When S vacancy in CdZnS2 (space group Pna21) (site 4a at 0.1 0.14 0.61) is calculated with r²SCAN with HSE06 band edges (remark: further charges may be stable), the ZPL energy for electron capture by the +1 charge state is 1.66 eV, the Franck–Condon shift for electron capture at charge +1 is 0.94 eV, the mean phonon energy ħω for electron capture at q = +1 is 16 meV, the Huang–Rhys factor (lower bound) for electron capture in the +1 charge state is 58.7, the classical NMP barrier (e⁻ capture, initial charge state +1) is 0.14 eV and the PL peak position for radiative electron capture by the +1 charge state is 0.72 eV.